First-principles data

TaPb2ScO6 (Amm2, No. 38); MACE-MPA-0 (machine-learned potential); volume of the conventional unit cell: 285.9 Å³; number of formula units Z: 2
Mg3V2O8 (R-3m); DFT-HSE06; unit-cell volume (hexagonal axes): 434.0 Å³; number of atoms in the cell: 39